First-principles data

| crystal | space group | functional | result |
|---|---|---|---|
| wurtzite CdSe | P63mc | PET-OMAD-S (machine-learned potential) | cell volume V (Z = 2) 112.6 Å³ |
| B1 Nb5 Pt3 | P6_3/mcm, hexagonal | r2SCAN | cell volume V (Z = 2) 285.1 Å³; volume per atom 15.84 Å³ |
| Ga1 Ge2 In1 Te5 | P3m1, trigonal | rev-vdW-DF2 | cell volume V 254.1 Å³; number of atoms in the cell 9 |
| CaAg | Cmcm | PBEsol | cell volume V (8 atoms) 207.1 Å³ |